{"formula": "gupeiite (Fe₃Si)", "xc": "r2SCAN", "volume of the unit cell [Å³]": 177.6, "number of formula units Z": 4}
{"formula": "NdB₄", "sg": "P4/mbm, no. 127", "xc": "revTPSS", "volume of the unit cell [Å³]": 212.0, "number of atoms in the cell": 20, "volume per atom [Å³]": 10.60}
{"formula": "HfRuGa2", "sg": "Cmcm", "xc": "PBEsol", "volume of the unit cell (16 atoms) [Å³]": 255.7}
{"formula": "TaV4S8", "sg": "Cm", "xc": "r2SCAN", "volume of the unit cell [Å³]": 472.7, "number of formula units Z": 2}
{"formula": "BaMgSn2O6", "sg": "R3", "xc": "MS1", "volume of the unit cell (hexagonal axes) [Å³]": 401.6, "number of atoms in the cell": 30}
{"formula": "Hg₂TeS", "sg": "P-4m2, no. 115", "xc": "LDA", "volume of the unit cell (4 atoms) [Å³]": 116.5}
{"formula": "Ni3Pd13Te2", "sg": "P4/mmm", "xc": "r2SCAN", "volume of the unit cell (Z = 1) [Å³]": 287.3}
{"formula": "RbScW₂O₈", "sg": "P-3m1, no. 164", "xc": "r2SCAN", "volume of the unit cell [Å³]": 222.1, "number of atoms in the cell": 12, "volume per atom [Å³]": 18.51}
{"formula": "MgRh₂Zn₃", "sg": "P2₁/m, no. 11", "xc": "r2SCAN", "volume of the unit cell [Å³]": 169.0, "number of formula units Z": 2}
{"formula": "In₄PAsN₂", "sg": "P-42m, no. 111", "xc": "PBEsol", "volume of the unit cell [Å³]": 164.6, "number of formula units Z": 1, "volume per atom [Å³]": 20.58}
{"formula": "double perovskite Cs₂AgAsBr₆", "xc": "r2SCAN", "volume of the unit cell [Å³]": 1318, "number of formula units Z": 4}
{"formula": "LiSH", "sg": "Ama2, no. 40", "xc": "r2SCAN+rVV10", "volume of the unit cell [Å³]": 184.9, "number of formula units Z": 4}
{"formula": "Ga₄AlAs₅", "sg": "I-4, no. 82", "xc": "PBEsol", "volume of the unit cell [Å³]": 460.3, "number of formula units Z": 2}
{"formula": "CaBaTi₂O₆", "sg": "Amm2, no. 38", "xc": "WC", "volume of the unit cell [Å³]": 247.6, "number of formula units Z": 2}
{"formula": "Li₂O", "sg": "Pn-3m, no. 224", "xc": "r2SCAN", "volume of the unit cell (Z = 2) [Å³]": 71.27, "volume per atom [Å³]": 11.88}
{"formula": "CdZn₄Se₅", "sg": "R3m, no. 160", "xc": "r2SCAN", "volume of the unit cell (hexagonal axes) [Å³]": 716.3, "number of formula units Z": 3}